First-principles data

formula	space group	method	remark	result
In3GaAl3As7	#160	PET-OMAD-S+D3(BJ) (machine-learned potential)	-	cell volume V (hexagonal axes, 42 atoms) 1022 Å³
copper germanium sulphide	#44	r2SCAN meta-GGA	-	cell volume V (12 atoms) 219.6 Å³
Nb4InB2S	#187	r2SCAN meta-GGA	-	cell volume V (Z = 1) 123.0 Å³
LuSbSe	#139	HISS	-	cell volume V 291.2 Å³; number of formula units Z 4; volume per atom 24.27 Å³
GeSiS4	#23	r2SCAN+rVV10	-	cell volume V (12 atoms) 300.7 Å³
Sr2Fe2OS2Br2	#139	MACE-MPA-0 (machine-learned potential)	-	cell volume V 397.6 Å³; number of formula units Z 2; volume per atom 22.09 Å³
Sc2CS	#160	PET-MAD-S 1.6 (machine-learned potential)	-	cell volume V (hexagonal axes) 240.4 Å³; number of formula units Z 3
LiOs2CuO6	#155	AM05	-	cell volume V (hexagonal axes) 299.8 Å³; number of formula units Z 3
Nb2W2S5Se3	#6	PBE+D3(BJ)	-	cell volume V 228.3 Å³; number of atoms in the cell 12
TiBi2	#140	DFT (PBEsol)	-	cell volume V 281.7 Å³; number of atoms in the cell 12
BaLuCo4O7	Pna21	r2SCAN+U	-	cell volume V 695.2 Å³; number of formula units Z 4; volume per atom 13.37 Å³
CrAl3	#139	HSE06 hybrid DFT	not the ground state; doubtful	cell volume V (8 atoms) 121.2 Å³